DFT results

[a calculation of effective masses (r2SCAN on HSE06+D3's structure, without spin-orbit coupling)] indium(I) bromide (space group No. 198): m*e along the lightest axis = 0.75 mₑ, maximum directional electron effective mass = 0.75 mₑ, conduction-band density of states effective mass = 3.96 mₑ, energy separation to the next conduction band at the CBM = 0.00 eV, minimum interband spacing to the next-higher band over near-edge electron states = 0.00 eV, average hole effective mass = 0.84 mₑ
[r2SCAN] Mg2AsI (space group No. 186): m*e along the lightest axis = 0.353 mₑ, maximum directional electron effective mass = 1.799 mₑ, conduction-band density of states effective mass = 2.085 mₑ, energy separation to the next conduction band at the CBM = 0.06 eV, hole effective mass in the lightest direction = 0.923 mₑ, hole effective mass in the heaviest direction = 10.127 mₑ
[r2SCAN] MgAl2Te2S2 (space group No. 166): m*e along the lightest axis = 0.27 mₑ, maximum directional electron effective mass = 2.08 mₑ, conduction-band density of states effective mass = 1.87 mₑ, energy separation to the next conduction band at the CBM = 0.16 eV, minimum interband spacing to the next-higher band over near-edge electron states = 0.12 eV, hole effective mass in the lightest direction = 0.75 mₑ
[r2SCAN] CsLiAl2Sb2 (space group No. 156): m*e along the lightest axis = 0.27 mₑ, maximum directional electron effective mass = 1.08 mₑ, conduction-band density of states effective mass = 0.97 mₑ, energy separation to the next conduction band at the CBM = 0.24 eV, minimum interband spacing to the next-higher band over near-edge electron states = 0.22 eV, hole effective mass in the lightest direction = 0.14 mₑ
[r2SCAN] BaCa2H6 (space group P-62m): m*e along the lightest axis = 0.72 mₑ, maximum directional electron effective mass = 1.86 mₑ, conduction-band density of states effective mass = 2.88 mₑ, energy separation to the next conduction band at the CBM = 1.04 eV, minimum interband spacing to the next-higher band over near-edge electron states = 0.72 eV, hole effective mass in the lightest direction = 0.91 mₑ